Calculated properties

DFT (PBEsol) predicts that CuAu-ordered GaAlN2 [P-4m2] (+1% biaxial strain in the (001) plane) (remark: doubtful) has a (001) out-of-plane strain of -1.093 %.